formula  symmetry  system  method  remark  defect formation energy [eV]
Zr3S4Te2  P3m1  neutral vacancy on the S sublattice (V(S)) (site 2 of 4), 36-atom host supercell, chemical potentials taken from the elemental phases  TM  doubtful: it includes the strain energy of another functional's geometry  4.05
Ba2Pd3AgSb4  P-4m2  neutral Ba interstitial, 30-atom cell, from the pure elements  HSE  doubtful: it includes the strain energy of another functional's geometry  3.02
SrMg7Al5  Cm  neutral He interstitial, 26-atom cell, from the pure elements  r²SCAN  -  1.84
Ni14MnAs  P4/mmm  neutral Mn antisite on the Ni site (Mn(Ni)) (site 2 of 5), 32-atom host supercell, chemical potentials taken from the elemental phases  GGA-PBEsol  -  -0.29
Cu5RuTi6  P4mm  neutral vacancy on the Ti sublattice (V(Ti)) (site 6 of 6), 48-atom host supercell, chemical potentials taken from the elemental phases  r²SCAN  -  2.47
CoCuAl6  Pmmm  neutral Co vacancy, 32-atom cell, from the pure elements  HSE  doubtful: it includes the strain energy of another functional's geometry  1.05
Pt3Mg  Pm-3m  neutral vacancy on the Mg sublattice (V(Mg)), 32-atom cell, Pt-rich growth conditions  mBEEF  doubtful: it includes the strain energy of another functional's geometry  1.00
Ca2AgN  Cmcm  neutral Ag interstitial, 32-atom cell, from the pure elements  GGA-PBEsol  -  0.39
ZrI2Cl  Amm2  neutral vacancy on the I sublattice (V(I)) (site 3 of 3), 32-atom host supercell, chemical potentials taken from the elemental phases  PET-MAD-S 1.6+D3(BJ) (machine-learned potential)  -  3.31
ZnIr2Hf  Fm-3m  neutral vacancy on the Ir sublattice (V(Ir)), 32-atom host supercell, chemical potentials taken from the elemental phases  mBEEF  doubtful: it includes the strain energy of another functional's geometry  1.81
bismuth copper oxyselenide (BiCuOSe)  P4/nmm  neutral vacancy on the Bi sublattice (V(Bi)), Bi-rich regime  r²SCAN  -  0.85
Ca2Pd3Zn  R-3m  neutral Pd-on-Zn antisite, 24-atom cell, from the pure elements  HSE  doubtful: it includes the strain energy of another functional's geometry  -0.04
Ga5In3P8  Pmm2  neutral vacancy on the P sublattice (V(P)) (site 4 of 6), 32-atom host supercell, chemical potentials taken from the elemental phases  r²SCAN  -  3.63
VHf4C5  R-3m  neutral vacancy on the C sublattice (v(C)) (site 1 of 3), 30-atom host supercell, chemical potentials taken from the elemental phases  HSE  doubtful: it includes the strain energy of another functional's geometry  0.89
Rb2SeF4Br2  I4/mmm  neutral vacancy on the Br sublattice (V(Br)), 36-atom host supercell, chemical potentials taken from the elemental phases  GGA-PBEsol  -  1.53
Sn2CaSrO6  Pmn21  neutral vacancy on the Ca sublattice (V(Ca)), Ca-rich regime  r²SCAN  -  10.39